Computed values

Crystal	Space group	Method	Result
Sn5Si3	Amm2	N12	cell volume V 455.1 Å³; number of formula units Z 2
C14H18Br2N2Pd	P-1	r2SCAN+D3(BJ)	cell volume V (Z = 1) 371.7 Å³
Mg4S2I3Br	Cm	PET-OMat-S+D3(BJ) (machine-learned potential)	cell volume V (20 atoms) 505.4 Å³
MgHo2O4	Fd-3m	DFT-r2SCAN	cell volume V (Z = 8) 787.9 Å³
FeMnSi	P6_3/mmc	MACE-MPA-0 (machine-learned potential)	cell volume V (6 atoms) 68.00 Å³; volume per atom 11.33 Å³
HgReO3	P4mm	r2SCAN+rVV10	cell volume V 308.8 Å³; number of atoms in the cell 20
Cd3MgS2Te2	R3m	DFT-PBEsol	cell volume V (hexagonal axes, 24 atoms) 691.4 Å³; volume per atom 28.81 Å³
Na4HF3	Pm-3m	rev-vdW-DF2	cell volume V (8 atoms) 101.2 Å³